First-principles data

Calculations on Ni4PdPt (space group P4/mmm) with r2SCAN yield a cell volume of 146.8 Å³, a number of formula units Z of 2 and a volume per atom of 12.23 Å³.
Calculations on In4Se3S (space group Pm) with PET-MAD-S 1.6+D3(BJ) (machine-learned potential) yield a unit cell volume of 457.0 Å³ and a number of formula units Z of 2.
Calculations on Co3NiTe4 (space group P2/m) with MACE-MPA-0 (machine-learned potential) yield a volume of the unit cell of 144.0 Å³, a number of formula units Z of 1 and a volume per atom of 18.00 Å³.
With PET-OMat-S (machine-learned potential), we obtain for Cu3Zn2 (space group Immm) a cell volume of 127.0 Å³, a number of formula units Z of 2 and a volume per atom of 12.70 Å³.
Calculations on PtRh3Al4 (space group Im-3m) with PBEsol yield a conventional cell volume (16 atoms) of 215.0 Å³.
Calculations on In4CN3 (space group Pm-3m) with PET-OMat-S (machine-learned potential) yield a unit cell volume of 106.4 Å³ and a number of formula units Z of 1.
With PBEsol, we obtain for Mg3SnSe4 (space group I-42m) a cell volume V of 458.7 Å³ and a number of atoms in the cell of 16.
Calculations on CaScBi (space group I4/mmm) with r2SCAN yield a volume of the unit cell of 347.6 Å³, a number of formula units Z of 4 and a volume per atom of 28.97 Å³.
With PBE, we obtain for MnRu4Si3 (space group P4/mmm) a unit cell volume (8 atoms) of 102.3 Å³.
Calculations on tetragonal barium metatitanate (space group P4mm) with PBE yield a unit cell volume (5 atoms) of 66.61 Å³.
With r2SCAN, we obtain for Ta2Mn4FeIr (space group Pm) (remark: not the ground state; doubtful) a unit cell volume (Z = 1) of 116.5 Å³.
With optB88-vdW, we obtain for TaV4W (space group F-43m) a unit cell volume (Z = 4) of 349.6 Å³.